Computed values

* GdAl3(BO3)4 in R32: r2SCAN shear modulus 89.6 GPa, Young's modulus of elasticity 234 GPa, Poisson's ratio (μ) 0.31, crystallographic density D$_{x}$ 4.33 g/cm³, bulk modulus 194 GPa, universal anisotropy factor A$_{U}$ 0.75
* HfNi$_{2}$Ge$_{2}$ in I4/mmm: PBEsol V/N 14.3 A^3/atom
* Rh$_{3}$FeV$_{2}$ in Cmmm: r2SCAN V$_{zz}$ at the V nucleus 0.45 ×10²¹ V/m², vanadium electric field gradient (EFG) asymmetry parameter 0.85, V quadrupolar coupling constant C$_{Q}$ (absolute value) 0.564 MHz, highest nuclear quadrupole resonance frequency of vanadium 0.112 MHz, V$_{zz}$ at the Fe nucleus 1.86 ×10²¹ V/m², iron electric field gradient (EFG) asymmetry parameter 0.48
* Sn$_{2}$Rb$_{2}$O$_{3}$ in R$\bar{3}$m: r2SCAN+rVV10 net spin moment 0.00 μB/atom
* InAgGeTe$_{4}$ in I$\bar{4}$, Sr$_\text{Ag}$ defect, in the growth that favours it most: r2SCAN+rVV10 with HSE06 band edges (remark: further charges may be stable) formation energy (charge +1, Fermi level at VBM) 1.07 eV, formation energy (charge 0, Fermi level at VBM) 2.38 eV
* LaSb (100) (Fm$\bar{3}$m) contact on CdF$_{2}$ (111) (Fm$\bar{3}$m): r2SCAN+rVV10 with HSE06 band edges (remark: this method failed a lab check: a barrier's change between two metals on one substrate) n-type SBH 0.330 eV, p-type SBH 4.89 eV
* PdTiSi$_{2}$ in P4/mmm: r2SCAN unit-cell parameter a 3.980 Å, length of lattice vector c 3.547 Å, crystallographic density D$_{x}$ 6.220 g/cm³, mean distance to the closest neighbouring atom 2.666 Å, shortest Ti–X distance (X in the first shell) 2.666 Å, maximum first-shell bond length around titanium 2.814 Å
* Rh$_{5}$Mn in P4/mmm, neutral Vac$_\text{Rh}$ defect (site 2 of 3), 48-atom cell, Mn-rich: PBEsol E$_{form}$ 1.95 eV
* GaRh$_{2}$CoSc$_{4}$ in R$\bar{3}$m: r2SCAN V$_{zz}$ at the Ga nucleus -0.80 ×10²¹ V/m², gallium electric field gradient (EFG) asymmetry parameter 0.00, Ga quadrupolar coupling constant C$_{Q}$ (absolute value) 3.29 MHz, highest nuclear quadrupole resonance frequency of gallium 1.65 MHz
* SrRhCuGe2 in I-4m2: PBEsol density of electronic states g(E) within roughly 0.2 eV on either side of the Fermi level 0.581 states/eV per atom
* Al$_{12}$Pt$_{7}$Ca$_{2}$ in P$\bar{6}$: r2SCAN ΔE$_{f}$ -1.01 eV/atom
* KSbTeSe in P3m1: r2SCAN+rVV10 shifted to the HSE06 gap computed excess of the optical onset over the energy gap 0.57 eV, energy at which direct absorption first reaches 10 per micrometre 1.97 eV, direct absorption coefficient at 589 nm 18 per μm, ideal solar cell efficiency for a 0.5 μm thick absorber with direct absorption only 16.5 %